Computed values

| crystal | theory | remark | n-type SBH [eV] | p-type SBH [eV] |
|---|---|---|---|---|
| Ti3AlC2(0001)/HgCdTe2(100) [zincblende (110)] Schottky contact | r2SCAN+rVV10 with HSE06 band edges | this method failed a lab check: a barrier's change between two metals on one substrate | -0.51 | 0.94 |